When As2TeSe2 (C2/m) is calculated with r²SCAN+rVV10, the S_vib(50 K) is 34.5 J/(mol K), the S_vib(100 K) is 86.0 J/(mol K), the S_vib(200 K) is 159.5 J/(mol K), the S_vib(298 K) is 206.5 J/(mol K), the S_vib(600 K) is 292.0 J/(mol K) and the S_vib(1000 K) is 355.0 J/(mol K).

We ran r2SCAN on orthorhombic BiO₆Rh₃ (Cmmm, #65) and found that its S_vib(50 K) is 14 J/(mol K), its S_vib(100 K) is 47 J/(mol K), its S_vib(200 K) is 121 J/(mol K), its S_vib(298 K) is 187 J/(mol K), its S_vib(600 K) is 336 J/(mol K) and its S_vib(1000 K) is 457 J/(mol K).

When monoclinic C₆H₆CuN₂O₄ (C2/c, #15) is calculated with r²SCAN+rVV10, the S_vib(50 K) is 21 J/(mol K), the S_vib(100 K) is 72 J/(mol K), the S_vib(200 K) is 165 J/(mol K), the S_vib(298 K) is 241 J/(mol K), the S_vib(600 K) is 424 J/(mol K) and the S_vib(1000 K) is 602 J/(mol K).

In experiments on Co3O4 (Fd-3m), the standard entropy is 114.3 J/(mol K) (cubic, 298 K). We ran r²SCAN+U on Co3O4 (Fd-3m) and found that its S_vib(50 K) is 2.8 J/(mol K), its S_vib(100 K) is 14.7 J/(mol K), its S_vib(200 K) is 53.9 J/(mol K), its S_vib(298 K) is 94.5 J/(mol K), its S_vib(600 K) is 193.2 J/(mol K) and its S_vib(1000 K) is 277.2 J/(mol K).

When SrCuScS3 (Cmcm) is calculated with r2SCAN, the S_vib(50 K) is 16.8 J/(mol K), the S_vib(100 K) is 57.0 J/(mol K), the S_vib(200 K) is 131.4 J/(mol K), the S_vib(298 K) is 184.2 J/(mol K), the S_vib(600 K) is 284.4 J/(mol K) and the S_vib(1000 K) is 359.4 J/(mol K).

We ran r2SCAN on monoclinic Al₂MnS₂Se₂ (C2, #5) and found that its S_vib(50 K) is 22.4 J/(mol K), its S_vib(100 K) is 66.5 J/(mol K), its S_vib(200 K) is 144.2 J/(mol K), its S_vib(298 K) is 202.3 J/(mol K), its S_vib(600 K) is 316.4 J/(mol K) and its S_vib(1000 K) is 403.9 J/(mol K).

When monoclinic BiLaS₃ (P2₁/m, #11) is calculated with r²SCAN+rVV10, the S_vib(50 K) is 24.0 J/(mol K), the S_vib(100 K) is 66.0 J/(mol K), the S_vib(200 K) is 133.5 J/(mol K), the S_vib(298 K) is 179.0 J/(mol K), the S_vib(600 K) is 263.5 J/(mol K) and the S_vib(1000 K) is 327.0 J/(mol K).

We ran r²SCAN+U on SrCrP2O7 (P21/c) and found that its S_vib(50 K) is 13 J/(mol K), its S_vib(100 K) is 51 J/(mol K), its S_vib(200 K) is 128 J/(mol K), its S_vib(298 K) is 192 J/(mol K), its S_vib(600 K) is 341 J/(mol K) and its S_vib(1000 K) is 469 J/(mol K).

We ran r2SCAN on monoclinic K₂O₄SrZn₂ (C2/m, #12) and found that its S_vib(50 K) is 22.5 J/(mol K), its S_vib(100 K) is 77.4 J/(mol K), its S_vib(200 K) is 176.4 J/(mol K), its S_vib(298 K) is 250.2 J/(mol K), its S_vib(600 K) is 395.1 J/(mol K) and its S_vib(1000 K) is 507.6 J/(mol K).

We ran r2SCAN on monoclinic BaCaF₇Sb (P2₁/c, #14) and found that its S_vib(50 K) is 33 J/(mol K), its S_vib(100 K) is 97 J/(mol K), its S_vib(200 K) is 212 J/(mol K), its S_vib(298 K) is 297 J/(mol K), its S_vib(600 K) is 462 J/(mol K) and its S_vib(1000 K) is 587 J/(mol K).

We ran r2SCAN on trigonal AlBiO₆Te (P3̄1c, #163) and found that its S_vib(50 K) is 13.5 J/(mol K), its S_vib(100 K) is 42.3 J/(mol K), its S_vib(200 K) is 105.3 J/(mol K), its S_vib(298 K) is 162.9 J/(mol K), its S_vib(600 K) is 293.4 J/(mol K) and its S_vib(1000 K) is 402.3 J/(mol K).

We ran r2SCAN on K2BaTa2O7 (I4/mmm) and found that its S_vib(50 K) is 20 J/(mol K), its S_vib(100 K) is 80 J/(mol K), its S_vib(200 K) is 197 J/(mol K), its S_vib(298 K) is 288 J/(mol K), its S_vib(600 K) is 474 J/(mol K) and its S_vib(1000 K) is 620 J/(mol K).

We ran r²SCAN+rVV10 on tetragonal GeHg₂Se₄ (I4̄, #82) and found that its S_vib(50 K) is 64.4 J/(mol K), its S_vib(100 K) is 136.5 J/(mol K), its S_vib(200 K) is 238.0 J/(mol K), its S_vib(298 K) is 303.8 J/(mol K), its S_vib(600 K) is 422.8 J/(mol K) and its S_vib(1000 K) is 511.7 J/(mol K).

We ran r²SCAN+rVV10 on orthorhombic BeHgTe₂ (Pmc2₁, #26) and found that its S_vib(50 K) is 34.0 J/(mol K), its S_vib(100 K) is 72.0 J/(mol K), its S_vib(200 K) is 124.0 J/(mol K), its S_vib(298 K) is 159.2 J/(mol K), its S_vib(600 K) is 225.6 J/(mol K) and its S_vib(1000 K) is 275.6 J/(mol K).

In experiments on MgO (Fm-3m), the standard entropy is 6.4 cal/(mol K) (298 K, low-temperature heat capacity). We ran r2SCAN on orthorhombic magnesium oxide (MgO) (Ibam, #72) and found that its S_vib(50 K) is 0.6 J/(mol K), its S_vib(100 K) is 3.6 J/(mol K), its S_vib(200 K) is 15.2 J/(mol K), its S_vib(298 K) is 27.8 J/(mol K), its S_vib(600 K) is 57.0 J/(mol K) and its S_vib(1000 K) is 81.0 J/(mol K).

When monoclinic Ag₂GeHgS₃Se (Cm, #8) is calculated with r2SCAN, the S_vib(50 K) is 76.8 J/(mol K), the S_vib(100 K) is 149.6 J/(mol K), the S_vib(200 K) is 256.0 J/(mol K), the S_vib(298 K) is 328.0 J/(mol K), the S_vib(600 K) is 462.4 J/(mol K) and the S_vib(1000 K) is 563.2 J/(mol K).